crystal	symmetry	functional	result
V4ZnC2Sb	P-6m2	r²SCAN	electrons per atom (filled shells, Sb 5s) 1.6; band centre from the Fermi level (filled shells, Sb 5s) -10.45 eV; electrons per atom (filled shells, Sb 5p) 3.5
YSc3Fe	Pm-3m	r²SCAN	electrons per atom (filled shells, Y 4d) 2.2; band centre from the Fermi level (filled shells, Y 4d) -1.20 eV; electrons per atom (filled shells, Sc 3d) 1.8; band centre from the Fermi level (filled shells, Sc 3d) -1.44 eV; electrons per atom (filled shells, Fe 3d) 7.1; band centre from the Fermi level (filled shells, Fe 3d) -1.79 eV
Na2CdIrCl8	P2/m	r2SCAN+rVV10	electrons per atom (filled shells, Cd 4d) 10; band centre from the valence band top (filled shells, Cd 4d) -7.21 eV; electrons per atom (filled shells, Ir 5d) 7.1; band centre from the valence band top (filled shells, Ir 5d) -3.18 eV; electrons per atom (filled shells, Cl 3p) 5.5; band centre from the valence band top (filled shells, Cl 3p) -2.35 eV
C8H2Cu2N12O	C2/c	r2SCAN+rVV10	electrons per atom (filled shells, N 2p) 3.5; band centre from the valence band top (filled shells, N 2p) -4.06 eV; electrons per atom (filled shells, H 1s) 0.4; band centre from the valence band top (filled shells, H 1s) -7.72 eV
C10H14N2O8P2Zn2	P2_1/c	r2SCAN+rVV10	electrons per atom (filled shells, C 2p) 2.8; band centre from the valence band top (filled shells, C 2p) -4.61 eV; electrons per atom (filled shells, P 3p) 1.5; band centre from the valence band top (filled shells, P 3p) -5.11 eV; electrons per atom (filled shells, O 2p) 5.1; band centre from the valence band top (filled shells, O 2p) -2.62 eV
Ta2TeSe3	P-6m2	r2SCAN+rVV10	electrons per atom (filled shells, Se 4p) 4.4; band centre from the Fermi level (filled shells, Se 4p) -3.20 eV
NpCoBeP2	I-4m2	r²SCAN	electrons per atom (filled shells, Np 6d) 2.6; electrons per atom (filled shells, Np 5f) 4.2; band centre from the Fermi level (filled shells, Np 5f) -0.96 eV; electrons per atom (filled shells, Co 3d) 8.0; band centre from the Fermi level (filled shells, Co 3d) -2.04 eV; electrons per atom (filled shells, P 3p) 3.4
C10H12FeN6O2PdS4	P-1	r2SCAN+rVV10	electrons per atom (filled shells, Fe 3d) 6.1; band centre from the valence band top (filled shells, Fe 3d) -3.70 eV; electrons per atom (filled shells, Pd 4d) 9.0; band centre from the valence band top (filled shells, Pd 4d) -3.18 eV; electrons per atom (filled shells, C 2p) 2.4; band centre from the valence band top (filled shells, C 2p) -6.37 eV